First-principles data

Crystal	Space group	Method	Anisotropy constant K [MJ/m³]	Magnetic anisotropy energy (MAE) [meV per magnetic atom]
Cr(C3H6O)2(SCN)2	P-1	r²SCAN with spin–orbit coupling	0.19	0.36